| Formula | Space group | Theory | Result |
|---|---|---|---|
| CaGd2BeO5 | I4/mcm | GGA-PBE | unit cell volume 430.9 Å³; number of atoms in the cell 36 |
| ordered Cd<sub>0.25</sub>Zn<sub>0.75</sub>Te | P-4m2, #115 | GGA-PBEsol | unit cell volume 235.1 Å³; number of atoms in the cell 8 |
| Be<sub>4</sub>B | P4/nmm, #129 | BEEF-vdW | unit cell volume 78.40 Å³; number of formula units Z 2 |
| CuSO<sub>4</sub>·H<sub>2</sub>O | P-1, #2 | GGA-PBE | unit cell volume 189.7 Å³; number of atoms in the cell 18 |